{"formula": "B2 HfRu", "xc": "vdW-DF3-opt2", "net magnetization [μ_B/atom]": 0.0}
{"formula": "Cr2K2S6Ti", "sg": "C2/m, no. 12", "xc": "r2SCAN shifted to the HSE06 gap", "calculated excess of the optical onset over the energy gap [eV]": 0.13, "photon energy hν at the 10 per micron onset of direct absorption [eV]": 2.09, "theoretical maximum power conversion efficiency of a 0.5 μm thick solar cell from direct absorption [%]": 21.5}
{"formula": "C10H8Br2CuN2", "sg": "C2/c", "xc": "r2SCAN+rVV10", "net magnetization [μ_B/atom]": 0.0}
{"formula": "MoNiRuW", "sg": "Pmmm, no. 47", "xc": "r2SCAN", "44 component of the elastic stiffness tensor in Voigt notation [GPa]": 165, "55 component of the elastic stiffness tensor in Voigt notation [GPa]": 177, "66 component of the elastic stiffness tensor in Voigt notation [GPa]": 221}